Calculated properties

When amorphous Ni50W24Ir14B12 is calculated with DFT-r2SCAN (remark: a learned potential made the glass; this method failed its lab check), the κ_total(600 K) is 10.7 W/m-K. When glassy Ni-Al-Ta (29 at.% Al and 8 at.% Ta, balance Ni) is calculated with DFT-r2SCAN (remark: a learned potential made the glass; some cells are partly ordered; this method failed its lab check), the κ_total(100 K) is 2.25 W/m-K, the κ_total(150 K) is 3.25 W/m-K, the κ_total(200 K) is 4.20 W/m-K, the κ_total(250 K) is 5.13 W/m-K, the κ_total(400 K) is 7.91 W/m-K and the κ_total(500 K) is 9.73 W/m-K.